In₄AlAs₅ (R3m) was studied in HISS, where its cell volume (hexagonal axes) equals 803.4 Å³, its number of formula units Z equals 3 and its volume per atom equals 26.78 Å³.
Within r²SCAN+rVV10, Rb₃BrClF (P2₁/m) is found to have a unit cell volume of 387.4 Å³ and a number of atoms in the cell of 12.